Formula, Symmetry, System, Theory, Calculated bandgap energy [eV]
CuCrTiSe4, Imma, -, HSE06, 0.00
Rb2AgNbS4(010) slab, Fddd, film thickness 16.9 Å, PBEsol, 1.53
BaSnAs2, I4/mcm, -, HSE06 with spin-orbit coupling, 0.13
ZnPt5P, P4/mmm, -, HSE06, 0.00
MnGeSbO6, Pmn2_1, -, r²SCAN+U, 0.00
Ca3Ga2Ge3, Cmcm, -, HSE06, 0.00
C10H10F2CdN6O2, P-1, -, HSE06+D3(BJ), 4.21
KNaS, Pnma, -, GW (G0W0 from r²SCAN), 4.68
Ca3SnI2, Immm, -, r²SCAN+rVV10, 0.25
Fr2TlInI6, Fm-3m, -, RS-DDH, 1.92
CoPdNi2, R3m, +1.2% (0001) biaxial strain, PBEsol, 0.00
C7H17Cl3NOTa, P-1, -, r²SCAN+rVV10, 3.33
C15H15F3N4O2, P-1, -, HSE06, 3.35
AuO, C2/c, -, HSE06, 0.11
MgTiAg4, Cmmm, uniaxial strain ∥ [100]: +0.75%, HSE12, 0.00
In6N3As2Sb, Cm, -, optB88-vdW, 0.00